SrCaRu4P4 (Cmmm, orthorhombic) | PET-OMAD-S (machine-learned potential) | unit cell volume: 334.1 Å³ | number of formula units Z: 2